Calculated properties

## C₆H₆N₄O₄ (space group Cc, No. 9)
r²SCAN+rVV10 results
volume of the unit cell (80 atoms): 708.0 Å³

## BiSc₂Te (space group R3̄m, No. 166)
r2SCAN results
volume of the unit cell (hexagonal axes): 316.1 Å³
number of formula units Z: 3

## Li2RhPtGa4 (space group R-3m)
PBE results
volume of the unit cell (hexagonal axes): 348.2 Å³
number of formula units Z: 3
volume per atom: 14.51 Å³

## TaGe (space group P6₃/mmc, No. 194)
PET-OMat-S (machine-learned potential) results
volume of the unit cell (4 atoms): 88.96 Å³
volume per atom: 22.24 Å³